{"compound": "Na4LiCo3O8", "space_group": "C2/m", "method": "r²SCAN+U", "ΔE_hull [meV atom⁻¹]": 22, "crystallographic density Dx [g/cm^3]": 4.48}
{"compound": "Th5Bi3 (10-11) surface", "space_group": "P63/mcm", "method": "r²SCAN+rVV10", "WF [eV]": 3.28}
{"compound": "YCo2Ge2", "space_group": "I4/mmm", "method": "BEEF-vdW", "remark": "without LO-TO splitting", "ω_max(Γ) [cm-1]": 295}
{"compound": "tetragonal Ba3In2O6(001) grown on cubic Ge(100)", "method": "r²SCAN+rVV10 with HSE06 band edges", "VBO (Ba3In2O6 − Ge) [eV]": -2.83, "CBO (Ba3In2O6 − Ge) [eV]": -1.38}
{"compound": "Zr3FeIr2Ga2Al", "space_group": "Cm", "method": "DFT-r2SCAN", "volume scaling exponent of the magnetic moment": 1.59, "hydrostatic bulk modulus [GPa]": 158}
{"compound": "Mg4ZrPt15", "space_group": "P4/mmm", "method": "DFT-r2SCAN", "Zr 4d projected DOS at the Fermi level (states/eV per Zr atom)": 0.31, "Pt 5d projected DOS at the Fermi level (states/eV per Pt atom)": 0.85}
{"compound": "Cs3Bi2I6Cl3", "space_group": "P-3m1", "method": "r²SCAN+D4", "formation energy [eV per atom]": -1.31}
{"compound": "ZnBeS2", "space_group": "I-42d", "method": "GW (G0W0@r²SCAN)", "calculated band-gap energy [eV]": 4.72}
{"compound": "rhombohedral nickel carbide", "system": "C-site F, 1 in every 8 substituted", "method": "DFT-PBEsol", "remark": "doubtful: the average over energy may be far from the value at the Fermi level itself, and can even change the other way", "density of electronic states g(E) within roughly 0.4 eV on either side of the Fermi level [states/eV per atom]": 0.716}
{"compound": "Ag2CdSnSe2S2", "space_group": "C2", "method": "HSEsol", "calculated band-gap energy [eV]": 0.95}
{"compound": "cobalt mononitride", "space_group": "F-43m", "method": "DFT-r2SCAN", "highest magnetic moment on any atom [μB]": 1.12, "saturation magnetization [T]": 0.00, "absolute spin polarisation at the Fermi level [%]": 0.00, "min(E_non-FM) − EFM [meV per magnetic atom]": -37.1}
{"compound": "Sc4WRu5", "space_group": "P4/mmm", "method": "DFT-r2SCAN", "Sc 3d projected DOS at the Fermi level (states/eV per Sc atom)": 0.28, "W 5d projected DOS at the Fermi level (states/eV per W atom)": 0.76, "Ru 4d projected DOS at the Fermi level (states/eV per Ru atom)": 0.40}
{"compound": "Sr2Au3ZnGe4", "space_group": "P-4m2", "method": "DFT-r2SCAN", "superconducting gap parameter Δ [meV]": 0.22, "relative spread of the superconducting gap [%]": 31, "London magnetic penetration depth [nm]": 53, "coherence length [nm]": 430, "renormalized Sommerfeld coefficient γ0(1 + λep) [mJ/(K² mol of formula units)]": 13, "spin-summed Fermi-level DOS [per eV per atom]": 0.33}
{"compound": "C16H13N3O4", "space_group": "P-1", "method": "r²SCAN+rVV10 shifted to the HSE06 gap", "calculated onset energy in excess of the band gap Eg [eV]": 0.08, "direct-transition absorption onset at α = 10 × 10⁴ cm⁻¹ [eV]": 4.17, "absorption coefficient at 589 nm from direct transitions [per μm]": 0.00, "η_max of an ideal 0.5 μm thick solar cell (direct transitions only) [%]": 5.6}
{"compound": "beta-lithium gallium oxide", "method": "DFT-PBEsol", "shear modulus (isotropic average) [GPa]": 46.6, "effective isotropic Young modulus Y [GPa]": 119, "isotropic Poisson ratio ν": 0.280, "stiffness matrix element C11 [GPa]": 169, "stiffness matrix element C12 [GPa]": 70.0, "stiffness matrix element C13 [GPa]": 54.0}
{"compound": "IrSbAs", "space_group": "P21/c", "system": "As-site Si", "method": "r²SCAN with HSE06 band edges", "(0/-1) level relative to the valence band maximum [eV]": 0.01, "(0/-1) level's depth below the conduction band minimum [eV]": 1.27}
{"compound": "V10Ge6N", "space_group": "P-31m", "method": "DFT-r2SCAN", "remark": "metallic, and in good metals electrons carry most of the heat", "Pugh's ductility index (B/G)": 1.11, "vl [km s⁻¹]": 6.14, "shear wave velocity [km s⁻¹]": 3.93, "Debye velocity [km s⁻¹]": 4.32, "Debye characteristic temperature [K]": 543, "κ_min [W/m·K]": 1.4}
{"compound": "CdHgMn2Te4", "space_group": "P3m1", "method": "DFT-HSE06", "remark": "not the ground state", "largest local spin magnetic moment μ_spin [μB]": 4.699}
{"compound": "rubidium tetrafluoroberyllate", "space_group": "Pnma", "method": "DFT-r2SCAN", "Fröhlich coupling constant α for electrons": 5.21, "electron polaron binding energy [meV]": 182, "polaron-renormalized electron effective mass [m_0]": 2.2, "average longitudinal optical (LO) phonon energy [meV]": 32}
{"compound": "Ba2MnTe2F2", "space_group": "P-4m2", "method": "r²SCAN+rVV10", "Ba 5p PDOS per atom integrated over occupied states": 6.0, "normalized first moment of the occupied Ba 5p projected density of states about the VBM [eV]": -12.52, "Mn 3d PDOS per atom integrated over occupied states": 5.4, "normalized first moment of the occupied Mn 3d projected density of states about the VBM [eV]": -2.72, "Te 5s PDOS per atom integrated over occupied states": 1.8, "normalized first moment of the occupied Te 5s projected density of states about the VBM [eV]": -10.01}
{"compound": "Cu2ZnSiTe2S2", "space_group": "Fmm2", "system": "temperature: 300", "method": "DFT-r2SCAN", "largest eigenvalue of κ_lat (r2SCAN, phonon BTE, T = 300 K) [W/m·K]": 5.56, "direction-averaged phonon thermal conductivity of the isotopically pure crystal at 300 K from the Boltzmann transport equation with r2SCAN [W/m·K]": 4.90, "four-phonon scattering fraction for heat-carrying modes at 300 K from the Boltzmann transport equation with r2SCAN [%]": 16.1, "MFP below which phonons contribute 50% of κ_lat at 300 K (r²SCAN, BTE) [nm]": 87.4, "lattice thermal conductivity κa at 300 K from r2SCAN BTE calculations [W/m·K]": 4.86, "lattice contribution to the thermal conductivity along b at 300 K (Boltzmann transport, r2SCAN meta-GGA) [W/m·K]": 5.56}
{"compound": "La8IrGa3", "space_group": "P63mc", "method": "DFT-r2SCAN", "V/N [Å³ per atom]": 30.2}
{"compound": "ScIrSi2", "space_group": "Pnma", "system": "recoil-free γ-ray resonance absorption by iridium-193", "method": "DFT-r2SCAN", "isomer shift (IS) at the Ir site relative to Ir metal [mm/s]": -0.08}
{"compound": "K2HgO2", "space_group": "I4/mmm", "system": "mobile holes (h⁺)", "method": "HSE06+SOC", "thermopower at 600 K for a doping level of 1e+18 cm⁻³ [μV K⁻¹]": 788, "thermopower at 600 K for a doping level of 1e+19 cm⁻³ [μV K⁻¹]": 590, "thermopower at 600 K for a doping level of 1e+20 cm⁻³ [μV K⁻¹]": 393, "thermopower at 600 K for a doping level of 1e+21 cm⁻³ [μV K⁻¹]": 206}